Calculated properties

compound & space group & case & method & remark & result \\
\hline
HfNbGaC (hafnium niobium gallium carbide) & P-3m1 & - & r2SCAN meta-GGA & - & shear modulus 115 GPa; Young's modulus E 280 GPa; ν 0.22; ρ$_{calc}$ 9.58 g/cm^3; bulk modulus (K) 167 GPa; Ranganathan–Ostoja-Starzewski anisotropy index 0.04 \\
Ca$_{4}$Ag$_{3}$Au intermetallic & P4/mmm & - & r2SCAN meta-GGA & - & unscreened free-electron (Drude) plasma energy 6.17 eV; lowest bulk plasmon energy 10.27 eV; plasmonic quality factor −ε$_{1}$/ε$_{2}$ at 633 nm 1.0; solar absorptance α$_{s}$ (opaque) 29 %; fraction of daylight transmitted by a 10-nm-thick film 52 %; spectral extent of optical hyperbolicity 0.00 eV \\
Mg$_{6}$GeO$_{8}$ & Fm-3m & (001) in-plane biaxial strain of +1.6% & r2SCAN meta-GGA & - & CBM effective mass 0.37 m_0 \\
Sc$_{6}$V$_{6}$C$_{2}$NH & Ima2 & double counting: fixed, bands: pbesol, kelvin: 600 & PBEsol+DMFT at 600 K with a fixed double counting & - & magnetic-ion share of the DMFT DOS at the gap edge where that share is smaller (0 if gapless or if a wide band sets the gap) 0.00 % \\
La$_{2}$Mg$_{15}$Zn$_{2}$ intermetallic & R-3m & - & r2SCAN meta-GGA & - & V/N 24 Å³/atom \\
C$_{9}$H$_{13}$NO$_{3}$S$_{2}$ & Pmn2$_{1}$ & - & r2SCAN + spin-orbit coupling & - & hole-band spin splitting 0.00 meV; conduction band spin-splitting energy 0.00 meV \\
amorphous 97.4HfO$_{2}$·2.6La$_{2}$O$_{3}$ & - & - & r2SCAN+rVV10 & a learned potential made the glass & ⟨Z*⟩ of Hf 4.97 e; ⟨Z*⟩ of La 4.37 e; ⟨Z*⟩ of O -2.51 e \\
strontium tin oxide & Cmcm & hole self-trapping & r2SCAN meta-GGA & - & trapping energy 0.78 eV; energy level above the valence band maximum 1.86 eV; lattice distortion energy 1.08 eV; activation energy for hopping 0.19 eV \\
MnFe$_{2}$Ge$_{3}$ (manganese iron germanide) & Cmmm & - & r2SCAN meta-GGA & - & manganese 3d density of states at the Fermi energy per eV per manganese atom 0.66; iron 3d density of states at the Fermi energy per eV per iron atom 0.60; germanium 4s density of states at the Fermi energy per eV per germanium atom 0.027; germanium 4p density of states at the Fermi energy per eV per germanium atom 0.18 \\
Y$_{5}$NiRu$_{4}$ intermetallic & P4/mmm & - & r2SCAN meta-GGA & - & occupation n_4d per Y atom 2.1; band center ε_4d − E$_{F}$ of occupied Y states -1.85 eV; occupation n_3d per Ni atom 8.9; band center ε_3d − E$_{F}$ of occupied Ni states -1.58 eV; occupation n_4d per Ru atom 7.5; band center ε_4d − E$_{F}$ of occupied Ru states -1.47 eV \\
Ca4MgAu5 & P4/mmm & - & r2SCAN meta-GGA & - & ε$_{2}$ at 0.5 eV excluding the intraband (Drude) term 27; ε$_{2}$ at 0.75 eV excluding the intraband (Drude) term 14; ε$_{2}$ at 1 eV excluding the intraband (Drude) term 9.2; ε$_{2}$ at 1.25 eV excluding the intraband (Drude) term 8.6; ε$_{2}$ at 1.5 eV excluding the intraband (Drude) term 5.8; ε$_{2}$ at 2 eV excluding the intraband (Drude) term 9.7 \\
SrMgNI & P6$_{3}$mc & - & r2SCAN meta-GGA & - & lowest Γ-point phonon frequency excluding acoustic modes (imaginary reported as negative) 28.64 cm⁻¹ \\
C$_{12}$H$_{10}$N$_{2}$S$_{2}$Sn & P-1 & - & r2SCAN+rVV10 & - & elastic constant C$_{11}$ 23.6 GPa; elastic constant C$_{12}$ 8.1 GPa; elastic constant C$_{13}$ 6.3 GPa; elastic constant C$_{22}$ 27.6 GPa; elastic constant C$_{23}$ 7.0 GPa; elastic constant C$_{33}$ 16.0 GPa \\
HfRuSn intermetallic & P-62m & - & r2SCAN meta-GGA & - & 450 nm reflectance 51 %; 550 nm reflectance 53 %; 633 nm reflectance 49 %; 650 nm reflectance 49 % \\
NiIr$_{2}$Se$_{4}$ (nickel iridium selenide) & Fd-3m & - & r2SCAN meta-GGA & - & CIELAB lightness L* 72; a* value -4; b* coordinate in CIELAB colour space -4; chroma (C*$_{ab}$) 6 \\
BaGe2 & Pnma & (101) surface, ending in 2 Ge over Ba, from the bulk band edges & HSE06 hybrid DFT & - & conduction band minimum below the vacuum level 3.1 eV \\
LiInSnCl$_{4}$ (lithium indium tin chloride) & P2$_{1}$/m & - & r2SCAN+rVV10 & - & hull distance 86 meV atom⁻¹; cohesive energy (E$_{coh}$) 3.21 eV atom⁻¹; ρ$_{calc}$ 3.29 g/cm^3; formation energy per atom including spin-orbit coupling -1.350 eV atom⁻¹ \\
YCoNi2Ga4 & R-3m & - & r2SCAN meta-GGA & - & density of states at the Fermi level 0.42 per eV per atom \\
CdZnSn2N4 & Pmn21 & - & r2SCAN+rVV10 & - & bulk modulus B$_{0}$ 146 GPa \\
Bi$_{6}$TiO$_{8}$(PO$_{4}$)$_{2}$ & C2 & - & r2SCAN meta-GGA & - & maximum longitudinal piezoelectric stress coefficient 2.97 C/m²; longitudinal piezoelectric d constant maximised over direction 20.2 pC/N; largest shear component of the piezoelectric strain tensor 32.2 pC/N; magnitude of the piezoelectric charge constant under hydrostatic pressure 26.7 pC/N; effective g$_{33}$ along the optimum direction 53.5 mV m/N; highest thickness coupling coefficient k_t² 15.2 % \\
BaV$_{2}$P$_{2}$ (barium vanadium phosphide) & I4/mmm & - & r2SCAN meta-GGA & metallic, and in good metals electrons carry most of the heat & electronic thermal conductivity from the Wiedemann–Franz law at 300 K 15 W/mK; K/μ 1.67; longitudinal speed of sound 5.16 km s⁻¹; shear sound velocity 2.98 km s⁻¹; mean sound velocity v$_{m}$ 3.31 km s⁻¹; θ$_{D}$ 361 K; minimal lattice thermal conductivity (k$_{min}$) 0.83 W/mK \\
Sc$_{3}$Pd$_{2}$Mg intermetallic & P4/mmm & - & HSE06 hybrid DFT & - & D(E) averaged from about 0.2 eV below to about 0.2 eV above E$_{F}$ 0.553 states/eV per atom \\
Ti4RhCu3 & P4mm & - & DFT-LDA & - & formation energy per atom -0.3 eV atom⁻¹ \\
RbH$_{2}$I & Pmmn & - & DFT-LDA & - & CBM effective mass 0.45 m_0 \\